DFT results

formula; symmetry; theory; remark; result
rhombohedral HgIn (01-12) on a rhombohedral BaTiF6 (01-12) substrate; -; r²SCAN+rVV10; -; "closest atomic contact across the interface 2.43 Å; interfacial dipole shift -0.12 eV"
PrY3S6; P21/m; r2SCAN; 4f levels left out; "dE_g/dP -35.8 meV/GPa; theoretical slope of E_g versus the natural logarithm of volume 2.70 eV; theoretical V(∂E_g^dir/∂V) 2.70 eV; modulus of hydrostatic compression 75.4 GPa"
Lu2WO6; No. 19; r2SCAN; -; "electron effective mass along a 5.8 mₑ; m_e*[010] 39 mₑ; effective electron mass in the c direction 39 mₑ"
cubic SrO (100) on a cubic SnTe (100) substrate; -; r²SCAN+rVV10 with HSE06 band edges; -; "valence band lineup (SrO measured from SnTe) -1.87 eV; conduction band lineup (SrO measured from SnTe) 2.65 eV"
(2-1-13) TlCu3In6GeTe13 surface; No. 146; r²SCAN+rVV10; may be polar; E_surf 0.47 J/m²
CaY3Pt8; P3m1; r2SCAN; -; ρ × λ (worst axis) 22.6 ×10⁻¹⁶ Ω m²
Ra2LuAg5S6; No. 12; r2SCAN; -; formation energy per atom -1.18 eV/atom
Ce3Pb2Sn5; Cmmm; r2SCAN; -; "V_zz(Pb) 38.1 ×10²¹ V/m²; (V_xx − V_yy)/V_zz at the Pb site 0.33"